Formula; Symmetry; System; Functional; Result
CrBi4Te7; C2/m; (010) plane strained biaxially by +0.8%; DFT (r2SCAN); net magnetization 0.33 μB/atom
ScRh6Si4; P-6m2; -; DFT (r2SCAN); "average QTAIM charge of Sc 1.71 e; average QTAIM charge of Rh -0.80 e; average QTAIM charge of Si 0.77 e"
calcium nickel nitride; P4/mmm; -; DFT-LDA; "density of states within about 0.2 eV of the Fermi energy 0.497 states/eV per atom; average vF 4.579 10⁵ m/s"
B2 PrMg (100) grown on cubic HfN (100); -; -; r²SCAN+rVV10; "W_sep 1.63 J/m²; shortest interatomic distance across the interface 2.24 angstrom; Φ(PrMg) − Φ(HfN) 1.43 eV"